Simulation summary

Compound	Space group	Method	Result
Sr$_{2}$HfS$_{4}$	Pbam	PBEsol	conventional cell volume (14 atoms) 337.4 Å³
CaF2-type nickel disilicide	-	r²SCAN+rVV10	conventional cell volume 155.4 Å³; number of atoms in the cell 12
KH$_{2}$SI	Pmma	r²SCAN+SOC	conventional cell volume 306.1 Å³; number of atoms in the cell 10; volume per atom 30.61 Å³
Rb$_{5}$Pb$_{6}$O$_{9}$	C2/m	r²SCAN	conventional cell volume (Z = 2) 1036 Å³
Ti$_{4}$Ta	P$\bar{1}$	r²SCAN	conventional cell volume 88.45 Å³; number of atoms in the cell 5
Mg$_{2}$ZnTeS$_{2}$	Cmc2$_{1}$	HSE06	conventional cell volume (24 atoms) 594.7 Å³
CsPbCl$_{3}$ (cesium lead chloride)	Amm2	PBEsol	conventional cell volume 686.2 Å³; number of atoms in the cell 20; volume per atom 34.31 Å³
In$_{6}$Se$_{3}$S$_{2}$	R$\bar{3}$m	r²SCAN+rVV10	conventional cell volume (hexagonal axes, 33 atoms) 829.6 Å³
HfIr$_{2}$NiSi$_{4}$	Pm	PET-MAD-S 1.6 (machine-learned potential)	conventional cell volume (Z = 1) 116.0 Å³; volume per atom 14.50 Å³
A15 V$_{3}$Ir	-	r²SCAN	conventional cell volume 107.9 Å³; number of atoms in the cell 8
KCaBi	F$\bar{4}$3m	r²SCAN	conventional cell volume 451.1 Å³; number of atoms in the cell 12
Sr2Rh2Si	C2/c	r²SCAN	conventional cell volume (20 atoms) 452.8 Å³